DFT results

Compound	Space group	Theory	Calculated bandgap [eV]
RhBiTe	Pmn21, no. 31	HSE06	0.00